Calculated properties

When CsRbCdMg2O4 (Cm) is calculated with r2SCAN, the volume of the unit cell is 305.8 Å³ and the number of atoms in the cell is 18.
We ran r²SCAN+rVV10 on CaTe (F-43m) and found that its volume of the unit cell (Z = 4) is 349.6 Å³.
We ran PET-MAD-S 1.6 (machine-learned potential) on Cu2HgGeTe4 (Ama2) and found that its volume of the unit cell is 929.3 Å³ and its number of formula units Z is 4.
We ran r²SCAN+D3(BJ) on Y3Pd2In3 (P-62m) and found that its volume of the unit cell (8 atoms) is 183.5 Å³.
We ran r2SCAN on BaPbZr2O6 (P4mm) and found that its volume of the unit cell is 147.1 Å³ and its number of formula units Z is 1.
When Hf3C2 (Fddd) is calculated with r2SCAN, the volume of the unit cell is 1194 Å³ and the number of atoms in the cell is 80.
We ran PBEsol+D3 on Ca2SiCO6 (R32) and found that its volume of the unit cell (hexagonal axes) is 382.2 Å³, its number of atoms in the cell is 30 and its volume per atom is 12.74 Å³.
We ran r2SCAN on Zn2Te3O8 (C2/c) and found that its volume of the unit cell is 768.6 Å³, its number of atoms in the cell is 52 and its volume per atom is 14.78 Å³.
We ran r2SCAN on RuAsP (Pmn21) and found that its volume of the unit cell (6 atoms) is 94.20 Å³.
We ran PET-OMat-S (machine-learned potential) on Zn3Cd2S4Te (Imm2) and found that its volume of the unit cell is 484.0 Å³ and its number of atoms in the cell is 20.
When GaSe (P-6m2) is calculated with vdW-DF3-opt2, the volume of the unit cell (8 atoms) is 198.0 Å³.
When TlTaO3 (Fd-3m) is calculated with r2SCAN, the volume of the unit cell is 1212 Å³ and the number of atoms in the cell is 80.
When Lu6VSb2 (P-62m) is calculated with r2SCAN, the volume of the unit cell (9 atoms) is 233.9 Å³ and the volume per atom is 25.99 Å³.
When C8H28F10N4O2Ti2 (P21/c) is calculated with LDA (remark: not the ground state; doubtful), the volume of the unit cell (108 atoms) is 848.3 Å³.
When In3Ga2As3Sb2 (F222) is calculated with GAM, the volume of the unit cell (40 atoms) is 1252 Å³ and the volume per atom is 31.30 Å³.
We ran r2SCAN on Pd2InAl (P4/mmm) and found that its volume of the unit cell is 63.34 Å³ and its number of formula units Z is 1.